| Crystal | Symmetry | Method | Result |
|---|---|---|---|
| tetragonal VNi₁₄Sn | P4/mmm | r2SCAN meta-GGA | EFG V_zz (V) -1.30 ×10²¹ V/m²; V quadrupolar asymmetry parameter η_Q 0.00; absolute value of the nuclear quadrupole coupling constant of vanadium 1.63 MHz; highest-frequency V NQR line 0.350 MHz; EFG V_zz (Sn) 2.16 ×10²¹ V/m²; Sn quadrupolar asymmetry parameter η_Q 0.00 |
| tetragonal FeNiIr₂ | I4/mmm | r2SCAN meta-GGA | EFG V_zz (Fe) -1.96 ×10²¹ V/m²; Fe quadrupolar asymmetry parameter η_Q 0.16; EFG V_zz (Ni) 0.55 ×10²¹ V/m²; absolute value of the nuclear quadrupole coupling constant of nickel 2.14 MHz; highest-frequency Ni NQR line 1.08 MHz |
| triclinic C₆H₂₂CuN₄O₈ | P1̄ | r²SCAN+rVV10 | EFG V_zz (Cu) -7.65 ×10²¹ V/m²; Cu quadrupolar asymmetry parameter η_Q 0.19; absolute value of the nuclear quadrupole coupling constant of copper 40.7 MHz; highest-frequency Cu NQR line 20.5 MHz |
| rhombohedral Rb₃Sr₃IrO₈ | R3̄m | r2SCAN meta-GGA | EFG V_zz (Rb) -11.1 ×10²¹ V/m²; Rb quadrupolar asymmetry parameter η_Q 0.70; absolute value of the nuclear quadrupole coupling constant of rubidium 35.8 MHz; highest-frequency Rb NQR line 19.3 MHz; EFG V_zz (Sr) 15.1 ×10²¹ V/m²; Sr quadrupolar asymmetry parameter η_Q 0.71 |